Compound	Symmetry	Theory	Remark	Unit cell volume (Z = 1) [Å³]
Pd5Ti2Zr	P4mm	EAM (force field)	doubtful: it relaxed to a cell whose proportions differ from the given one's by over 8%	136.1